Calculated properties

formula, space group, case, experimental value, method, remark, result
Cu₉Cd₃SnSb₃S₁₃, R3, temperature: 300, -, Boltzmann equation in r2SCAN, -, "BTE-calculated mean phonon thermal conductivity κph at 300 K using the r²SCAN functional 0.65 W/mK; 300 K lattice thermal conductivity (LTC) in the lowest-κ direction from r2SCAN Boltzmann transport calculations 0.62 W/mK; ratio of κL in the most conductive direction to that in the least conductive at 300 K (Boltzmann transport, r²SCAN) 1.15; mean relative phonon linewidth at 300 K (r2SCAN) 5.0 %; r2SCAN coherence fraction κC/(κP + κC) at 300 K 35 %"
Hf₂ZrS₂Se₄, C2/m, (001) in-plane biaxial strain of -2%, -, HSE06+D3(BJ), -, mean atomic volume 22.4 Å³ per atom
La₃PtCu₂In₃, P6̄2m, -, -, DFT-r2SCAN, -, plasma frequency ωp 2.84 eV; Fermi velocity vF (rms) 3.44 ×10⁵ m/s; ρλ 22.1 ×10⁻¹⁶ Ω m²; minimum plasma frequency 2.53 eV; highest plasma frequency ωp in any direction 3.38 eV; resistivity scaling figure of merit ρλ for the best axis 14.7 ×10⁻¹⁶ Ω m²
Mo₂Ir₂B, P6₃/mmc, -, -, DFT-r2SCAN, -, formation energy per atom -0.08 eV per atom
ordered Sn₀.₇₅Ge₀.₂₅O₂, Immm, "Sb_Ge center, at the chemical potential limit most favorable to the defect", -, r2SCAN with HSE06 band edges, "further charges may be stable; Its formation energy is below zero at every Fermi level, so either the crystal takes up this defect in bulk, or a competing phase that would limit it isn't listed", defect formation enthalpy with the Fermi energy at midgap -1.60 eV
Nb₀.₆₁Si₀.₂₆Zr₀.₁₃O₂.₃₀₅ glass, -, -, -, r2SCAN+rVV10, a learned potential made the glass, material density 3.849 g/cm3; modulus of elasticity in tension 69.736 GPa; mean cationic coordination number ⟨CN⟩ 5.128; mean bond length 1.898 Å; formation energy per atom (E_form) -2.949 eV per atom
hafnon (HfSiO₄), -, "Cd_Si center, 1 out of 6", undoped HfSiO4 (amorphous): band gap 6.0 eV, DFT-PBEsol, -, calculated max. energy gap near EF 3.699 eV; calculated energy gap between occupied and unoccupied states 0.288 eV
tetragonal TaO₂(100)/monoclinic InTaO₄(010) stack, -, -, -, r2SCAN+rVV10, this method failed a lab check: work of separation, work of interfacial separation 1.28 J m⁻²
Sn(PF6)F, P1, "interstitial Cu, in the growth that favours it most", -, r2SCAN+rVV10 with HSE06 band edges, further charges may be stable, formation energy at the VBM for charge state +3 -3.28 eV; formation energy at the VBM for charge state +2 -2.76 eV; formation energy at the VBM for charge state +1 -1.23 eV; formation energy at the VBM for charge state 0 3.42 eV; formation energy at the VBM for charge state -1 7.33 eV
NiS6F2, C2/m, -, -, r2SCAN and r2SCAN+rVV10, -, highest longitudinal-optic (LO) polar mode frequency 647 cm-1
SrAg₆Ge₂, P4/mmm, -, -, DFT-r2SCAN, -, formation energy per atom -0.17 eV per atom
Hg₃ZnS₂Se₂, P3m1, -0.5% [11̄00] uniaxial strain, -, DFT (LDA), -, mean atomic volume 24.8 Å³ per atom
RbMg₄P₃, P4/mmm, -, -, phonons at Γ and the response to a field (r2SCAN+rVV10), -, static dielectric constant used in AMSET 12.1; effective polar optical phonon energy ħω_po 22 meV
AlBS₃, Cmc2₁, -, -, r2SCAN+rVV10 and r2SCAN, -, electron Fröhlich coupling constant 0.749; electron polaron binding energy 45 meV; polaronic electron mass 0.56 m0; Fröhlich α (holes) 1.25; h⁺ polaron binding energy 75 meV; mean longitudinal optical phonon energy 59 meV
Ba₃LaY₂Te₆, C2/m, -, -, r2SCAN+rVV10, "metallic, and in good metals electrons carry most of the heat", Pugh's ratio B/G 1.83; longitudinal sound velocity vL 3.75 km s⁻¹; vt 2.11 km s⁻¹; average sound speed v_avg 2.35 km s⁻¹; Debye temperature TD 212 K; minimal lattice thermal conductivity (k_min) 0.41 W/mK
Ti₆SnN₃, Cmcm, -, -, DFT-r2SCAN, -, mean atomic volume 13.1 Å³ per atom
RbCdAuSe₂, Cmme, -, -, r2SCAN+rVV10, -, average volume of rubidium atoms by Bader partitioning 29.0 Å^3; average volume of cadmium atoms by Bader partitioning 19.3 Å^3; average volume of gold atoms by Bader partitioning 27.6 Å^3; average volume of selenium atoms by Bader partitioning 33.3 Å^3
YP₅O₁₄, Pnma, -, -, DFT-r2SCAN, -, stiffness matrix element C44 26.5 GPa; stiffness matrix element C55 32.5 GPa; stiffness matrix element C66 52.4 GPa
NbPS6, I41/acd, -, -, r2SCAN+rVV10, -, electron band mass 1.60 m0
ZrWMoO₈, P3m1, -, -, r2SCAN+rVV10, -, area-normalized exfoliation energy 31.7 meV/Å²; per-atom exfoliation energy 88 meV per atom; vacuum potential jump across the isolated layer 0.28 eV
AuTc(PO₄)₂, P1̄, -, -, DFT-r2SCAN, -, avg. Bader charge (Au) 1.04 e; avg. Bader charge (Tc) 2.30 e; avg. Bader charge (P) 3.88 e; avg. Bader charge (O) -1.39 e
CuMgMn₃O₈, C2/m, -, -, r2SCAN+U, -, Vzz at the Cu nucleus -18.8 ×10²¹ V/m²; asymmetry parameter of the electric field gradient at Cu 0.12; magnitude of e²qQ/h at the Cu site 100 MHz; maximum copper nuclear quadrupole resonance (NQR) frequency 50.1 MHz; Vzz at the Mg nucleus -1.77 ×10²¹ V/m²; asymmetry parameter of the electric field gradient at Mg 0.30
SiTeS, P2₁/c, -, -, r2SCAN+rVV10, -, avg. Bader charge (Si) 1.80 e; avg. Bader charge (Te) -0.46 e; avg. Bader charge (S) -1.34 e
ordered Ga₀.₂₅Al₀.₇₅P, P4̄3m, -, -, DFT-r2SCAN, -, calculated energy gap 1.94 eV
monoclinic ZrO₂, P2₁/c, Sr_Zr-Ca_Zr complex, -, DFT-r2SCAN, the host may rearrange around Ca_Zr–Sr_Zr(0); the host may rearrange around Ca_Zr(0); the host may rearrange around Sr_Zr(0), "binding energy ((Ca_Zr-Sr_Zr)⁰ from Ca_Zr⁰ + Sr_Zr⁰, positive = bound) 1.28 eV"
thiospinel CuIr₂S₄, Fd3̄m, -, -, DFT-r2SCAN, -, "(1/ρ)(dρ/dT) at 300 K 0.37 % per K; resistivity ρ at T = 77 K 23 micro-ohm cm; ρ_wire (8 nm, 300 K, best of three axes) 170 micro-ohm cm; current-weighted average electron MFP ⟨ℓ⟩ at 300 K 1.8 nm; Drude relaxation time at 300 K 6.6 fs; Wiedemann–Franz estimate of κe at T = 300 K 5.1 W/mK"
rutile SnO2, P42/mnm, In on Sn's site next to In on Sn's site, -, DFT-HSE06, -, (+1/0) defect level above the top of the valence band 0.20 eV; (+1/0) defect level below the bottom of the conduction band 2.64 eV; (0/-1) defect level above the top of the valence band 0.62 eV; (0/-1) defect level below the bottom of the conduction band 2.22 eV; (-1/-2) defect level above the top of the valence band 1.16 eV; (-1/-2) defect level below the bottom of the conduction band 1.68 eV
Ca2Ir2GeSi, P4mm, -, -, DFT-r2SCAN, -, Ca 3d PDOS at EF (states/eV/Ca atom) 0.54; Ir 5d PDOS at EF (states/eV/Ir atom) 0.31; Ge 4s PDOS at EF (states/eV/Ge atom) 0.051; Ge 4p PDOS at EF (states/eV/Ge atom) 0.35; Si 3p PDOS at EF (states/eV/Si atom) 0.32
Rb₄CeSc₃Te₈, R3̄m, -, -, r2SCAN+rVV10, -, minimum Sc–Te interatomic distance 2.98 Å; minimum Ce–Te interatomic distance 3.15 Å; minimum Rb–Te interatomic distance 3.50 Å
Ru₃Co₄Sn₂, P3̄m1, constrained to the Fe₃Co₄Sn₂ lattice, -, DFT-PBEsol, -, magnetic moment per atom 0.26 μB per atom
Co₂NiIr₂Al₅, P1̄, ordered variant in C2/m, -, DFT-r2SCAN, -, D_calc 9.275 g/cm3; mean nearest-neighbour distance 2.492 Å
K₃NaW₂O₈, C2/c, -, -, DFT-r2SCAN, -, "r.m.s. amplitude of vibration of potassium parallel to the a axis at 298 K 0.178 Å; K rms displacement from equilibrium along b, ⟨u_b²⟩^(1/2), at 298 K 0.156 Å; K c-axis RMS displacement at 298 K 0.135 Å; r.m.s. amplitude of vibration of sodium parallel to the a axis at 298 K 0.122 Å; Na rms displacement from equilibrium along b, ⟨u_b²⟩^(1/2), at 298 K 0.127 Å; Na c-axis RMS displacement at 298 K 0.130 Å"